DFT results

DFT (LDA) gives WZn2MgN4 (space group I-42m) a unit-cell volume (16 atoms) of 192.6 Å³.